According to HSE06, Cd3Hg2Te5 (R3m) has a cell volume V (hexagonal axes, 30 atoms) of 1060 Å³.
At the r²SCAN level, TiCu3Au2 (I4/mmm) shows a cell volume V of 352.6 Å³, a number of formula units Z of 4 and a volume per atom of 14.69 Å³.
According to SevenNet-l3i5 (machine-learned potential), Y2Ni2Ga (Immm) has a cell volume V (Z = 2) of 188.1 Å³.
At the r²SCAN level, HfRuRhIn (F-43m) shows a cell volume V of 264.2 Å³ and a number of atoms in the cell of 16.
At the HSE06 level, beta-PbF2 shows a cell volume V (12 atoms) of 211.0 Å³.
According to r²SCAN, NiAg7 (Fm-3m) has a cell volume V (Z = 4) of 525.0 Å³ and a volume per atom of 16.41 Å³.
At the r²SCAN level, LaMgPtAu (R3m) shows a cell volume V (hexagonal axes) of 269.0 Å³, a number of formula units Z of 3 and a volume per atom of 22.42 Å³.
According to HSE06, NbGaSi (Fdd2) has a cell volume V (Z = 8) of 370.8 Å³.
At the PBEsol level, LuAl2GaO6 (R3) shows a cell volume V (hexagonal axes, 30 atoms) of 297.2 Å³.
At the SevenNet-0 (machine-learned potential) level, SnSi3O8 (C2) shows a cell volume V of 397.1 Å³ and a number of formula units Z of 2.
At the r²SCAN level, NbC (P63/mmc) shows a cell volume V of 89.68 Å³ and a number of formula units Z of 4.
At the vdW-DF-cx level, TmOBr (P4/nmm) shows a cell volume V of 116.2 Å³, a number of formula units Z of 2 and a volume per atom of 19.37 Å³.